crystal	symmetry	system	functional	remark	result
Ba2SrIrSe6	Fm-3m	-	vdW-DF-cx	doubtful: a missing or small moment may come from starting with too little spin, or none	near-Fermi-level density of states (DOS, window half-width ≈ 0.2 eV) 1.363 states/eV per atom
YScZn2	P4/mmm	-	hybrid DFT (HSE06)	-	near-Fermi-level density of states (DOS, window half-width ≈ 0.2 eV) 0.561 states/eV per atom; ⟨v_F⟩ 4.733 10⁵ m/s; VRH shear modulus G 45.52 GPa; Hill-averaged Young's modulus 112.0 GPa; C11 104.8 GPa; C12 51.57 GPa
TiCoSi	P-62m	+0.75% shear strain between [11-20] and [0001]	DFT (PBEsol)	-	near-Fermi-level density of states (DOS, window half-width ≈ 0.2 eV) 0.723 states/eV per atom; E_strained − E_unstrained 0.291 meV/atom; shear stress τ 1.007 GPa
HfFeAl5	P4/mmm	-3.6% biaxial strain in the (110) plane	DFT (PBEsol)	doubtful: the average over energy may be far from the value at the Fermi level itself, and can even change the other way	near-Fermi-level density of states (DOS, window half-width ≈ 0.2 eV) 0.378 states/eV per atom
ordered Mo0.5W0.5Si2	Cmmm	on the lattice of MoWGe4	vdW-DF3-opt1	-	near-Fermi-level density of states (DOS, window half-width ≈ 0.2 eV) 0.131 states/eV per atom
Pd5InP	P4/mmm	-	DFT (r2SCAN)	-	near-Fermi-level density of states (DOS, window half-width ≈ 0.2 eV) 0.152 states/eV per atom
Ag7Cu3	P4mm	-	DFT (PBEsol)	-	near-Fermi-level density of states (DOS, window half-width ≈ 0.2 eV) 0.277 states/eV per atom; VRH shear modulus G 39.55 GPa; Hill-averaged Young's modulus 107.7 GPa; C11 185.8 GPa; C12 85.06 GPa; C13 119.8 GPa
Hf4FeIr3	I4/mmm	-	rev-vdW-DF2	-	near-Fermi-level density of states (DOS, window half-width ≈ 0.2 eV) 0.713 states/eV per atom; electron spin polarization in an energy window around E_F 8.25 %; largest single-site spin moment (m_max) 1.321 Bohr magnetons
L12 NbZn3	Pm-3m	-	DFT (PBEsol)	-	near-Fermi-level density of states (DOS, window half-width ≈ 0.2 eV) 0.339 states/eV per atom; ⟨v_F⟩ 5.550 10⁵ m/s; VRH shear modulus G 82.77 GPa; Hill-averaged Young's modulus 208.3 GPa; C11 223.6 GPa; C12 103.4 GPa
ZrSn2Ga	I4/mmm	-	WC	-	near-Fermi-level density of states (DOS, window half-width ≈ 0.2 eV) 0.708 states/eV per atom; ⟨v_F⟩ 4.484 10⁵ m/s
IrNiO4(0 0 1)	P2/c	10.0 Å film	DFT (LDA)	-	near-Fermi-level density of states (DOS, window half-width ≈ 0.2 eV) 0.805 states/eV per atom; electron spin polarization in an energy window around E_F -6.08 %; largest single-site spin moment (m_max) 0.445 Bohr magnetons
Ag9Li	Pmmm	-	rev-vdW-DF2	doubtful: the k-mesh, or the interpolation on it, may be too coarse	near-Fermi-level density of states (DOS, window half-width ≈ 0.2 eV) 0.271 states/eV per atom